{"formula": "Zr2PtPd", "sg": "Pmn21", "xc": "optB86b-vdW", "DOS within ~0.4 eV of E_F [states/eV per atom]": 0.812}
{"formula": "Ru3CoAl4", "sg": "P4/mmm", "case": "platinum incorporated on the cobalt sublattice (PtCo), 1 in 4", "xc": "DFT (LDA)", "DOS within ~0.4 eV of E_F [states/eV per atom]": 0.663}
{"formula": "AgCo5Al6", "sg": "Cmmm", "xc": "DFT-HSE06", "DOS within ~0.4 eV of E_F [states/eV per atom]": 0.282, "spin polarization near the Fermi level [%]": -18.31, "largest atomic spin magnetic moment [μ_B]": 1.347}
{"formula": "Y6PdPtZn4", "sg": "Pmmm", "case": "2 + 2 superlattice", "xc": "DFT-PBEsol", "DOS within ~0.4 eV of E_F [states/eV per atom]": 0.681}
{"formula": "Nb14VPt", "sg": "P4/mmm", "case": "Mo substituting for Nb (site 1 of 5), 1 in 28", "xc": "r2SCAN+SOC", "DOS within ~0.4 eV of E_F [states/eV per atom]": 1.032}
{"formula": "TiTa4NbC6", "sg": "Pmm2", "case": "tin incorporated on the niobium sublattice (SnNb), 1 in 4", "xc": "DFT-HSE06", "DOS within ~0.4 eV of E_F [states/eV per atom]": 0.256}
{"formula": "Ir2Cu3Al5", "sg": "C2/m", "case": "neutral iridium self-interstitial (Ir(i)), 30-atom cell", "xc": "DFT-r2SCAN", "DOS within ~0.4 eV of E_F [states/eV per atom]": 0.308}
{"formula": "Sn3P4", "sg": "R-3m", "case": "neutral phosphorus antisite on the tin site (PSn) (3-fold site), 28-atom cell", "xc": "DFT-HSE06", "DOS within ~0.4 eV of E_F [states/eV per atom]": 0.198}
{"formula": "BaSrMgIn", "sg": "F-43m", "xc": "rMS-RPBEl", "DOS within ~0.4 eV of E_F [states/eV per atom]": 0.783}
{"formula": "Ga7NP3Sb3", "sg": "R3m", "xc": "DFT (LDA)", "DOS within ~0.4 eV of E_F [states/eV per atom]": 0.136}
{"formula": "Ta2Si", "sg": "I4/mcm", "case": "magnesium incorporated on the silicon sublattice (MgSi), 25% Mg", "xc": "HSE12s", "DOS within ~0.4 eV of E_F [states/eV per atom]": 0.472}
{"formula": "Y4Pd2Ag", "sg": "R-3m", "case": "cadmium incorporated on the palladium sublattice (CdPd), 1 in 8", "xc": "DFT-r2SCAN", "DOS within ~0.4 eV of E_F [states/eV per atom]": 0.751}
{"formula": "Sc2Co6B", "sg": "Fm-3m", "case": "neutral cobalt vacancy (VCo), 36-atom cell", "xc": "DFT-PBEsol", "DOS within ~0.4 eV of E_F [states/eV per atom]": 1.271, "largest atomic spin magnetic moment [μ_B]": 0.696}
{"formula": "C6H14AgN4O12", "sg": "P-1", "case": "-1% biaxial strain in the (001) plane", "xc": "DFT-r2SCAN", "remark": "doubtful: the average over energy may be far from the value at the Fermi level itself, and can even change the other way", "DOS within ~0.4 eV of E_F [states/eV per atom]": 0.083}
{"formula": "CrAl7", "sg": "Fm-3m", "case": "neutral chromium antisite on the aluminum site (CrAl) (next to 12 Al), 32-atom cell", "xc": "DFT-HSE06", "DOS within ~0.4 eV of E_F [states/eV per atom]": 0.340, "spin polarization near the Fermi level [%]": 8.78, "largest atomic spin magnetic moment [μ_B]": 3.662}
{"formula": "Zr2W3TiC6", "sg": "P4mm", "case": "on the lattice of Ta2W3TiC6", "xc": "DFT-r2SCAN", "DOS within ~0.4 eV of E_F [states/eV per atom]": 0.338}